DFT results

BaSi2O5 (Pnma), interstitial O by r²SCAN with HSE06 band edges => E<sub>ZPL</sub> (hole capture, initial charge -2) 3.36 eV, Franck-Condon shift d<sub>FC</sub> for capture of a hole by a center of charge -2 1.64 eV, luminescence peak if a centre of charge -2 captures a hole radiatively 1.72 eV, emission FWHM at room temperature for hole capture in charge state -2 0.76 eV
Ga<sub>3</sub>Rh<sub>5</sub>O<sub>12</sub> (P1, triclinic) by r2SCAN meta-GGA => computed band gap 1.49 eV